DFT results

HSE06 hybrid DFT run on tetragonal Cu2MnAlSe4 (I-4, no. 82) finished: calculated spin-resolved band gap (one channel) = 3.12 eV
HSE06 hybrid DFT run on Ag3RhCl2F6 (C2/m) finished: calculated spin-resolved band gap (one channel) = 3.32 eV
HSE06 hybrid DFT run on monoclinic V2S3 (vanadium(III) sulfide) (C2/c, no. 15) finished: calculated spin-resolved band gap (one channel) = 1.52 eV
HSE06 hybrid DFT run on monoclinic PrMn7O12 (remark: 4f levels left out) finished: calculated spin-resolved band gap (one channel) = 4.82 eV
HSE06 hybrid DFT run on Na2MnScTe4 (P2/m) finished: calculated spin-resolved band gap (one channel) = 1.63 eV
HSE06 hybrid DFT run on rhombohedral Fr2RaZn3F12 (R-3m, no. 166) finished: calculated spin-resolved band gap (one channel) = 7.82 eV
HSE06 hybrid DFT run on monoclinic Am5CmN6 (C2/m, no. 12) finished: calculated spin-resolved band gap (one channel) = 1.95 eV
HSE06 hybrid DFT run on monoclinic Ag2IrF8 (C2/m, no. 12) finished: calculated spin-resolved band gap (one channel) = 5.00 eV
HSE06 hybrid DFT run on SrCa5Mn4Ga2O16 (Pm) finished: calculated spin-resolved band gap (one channel) = 4.22 eV
HSE06 hybrid DFT run on Pa2SbN2 (I4/mmm) finished: calculated spin-resolved band gap (one channel) = 0.44 eV
HSE06 hybrid DFT run on MgCr7(SO4)12 (P1) finished: calculated spin-resolved band gap (one channel) = 5.29 eV
HSE06 hybrid DFT run on trigonal Cs3LiPu2Br9 (P-3m1, no. 164) finished: calculated spin-resolved band gap (one channel) = 5.58 eV